Simulation summary

Task: estimate the r2SCAN result for Ti5Si (P-62m).
Answer: calculated E_gap 0.00 eV

Task: estimate the r2SCAN result for Y3PdZn8 (R3m).
Answer: plasma frequency ω_p 3.38 eV, r.m.s. Fermi speed 4.29 ×10⁵ m/s, ρλ 19.3 ×10⁻¹⁶ Ω m², lowest free-carrier plasma energy 3.16 eV, largest intraband plasma frequency 3.48 eV and ρ × λ (best axis) 18.0 ×10⁻¹⁶ Ω m²

Task: estimate the r²SCAN+rVV10 shifted to the HSE06 gap result for Cs3KSe4 (Immm).
Answer: refractive index for 589 nm light polarised parallel to the a-axis 1.86, refractive index n along [010] at λ = 589 nm 2.20 and refractive index for 589 nm light polarised parallel to the c-axis 1.91

Task: estimate the r²SCAN shifted to the HSE06 gap result for KClF (I4/mmm).
Answer: calculated absorption onset relative to the band gap 0.66 eV, direct-transition absorption onset at α = 10 × 10⁴ cm⁻¹ 5.09 eV, linear absorption coefficient (direct transitions, 589 nm) 0.00 per μm and ideal solar conversion efficiency of a 0.5 micron thick PV cell without phonon-assisted absorption 0.0 %